K2NaUSe4 [P2/m]; r2SCAN+rVV10; formation energy relative to the convex hull: 17 meV per atom; crystal binding energy relative to isolated atoms: 3.94 eV/atom; calculated density: 4.69 g/cm3; E_form (SOC): -1.473 eV/atom
La2H4S [R-3m]; r2SCAN; formation energy per atom: -1.20 eV/atom